First-principles data

Compound  Space group  Case  Method  Result
Cu2K2S4Ti  No. 132  -  r2SCAN meta-GGA  convex hull distance ΔE_hull 0.0 meV per atom; E_coh 4.12 eV atom⁻¹; mass per unit volume 3.22 g/cm³
AgCd2InSe4  No. 121  -  r2SCAN+rVV10  enthalpy of formation -0.61 eV atom⁻¹
Al2CdTe4  No. 111  -  PET-OMAD-S (machine-learned potential)  Hill-averaged shear modulus GH 15.39 GPa; modulus of elasticity (Hill average) 39.70 GPa; stiffness matrix element C11 48.56 GPa; stiffness matrix element C12 33.49 GPa; stiffness matrix element C13 21.00 GPa; stiffness matrix element C33 40.93 GPa
HgNaSe  No. 12  (010)-oriented surface, 5.4 Å slab  r2SCAN meta-GGA  calculated direct gap Eg,dir 2.251 eV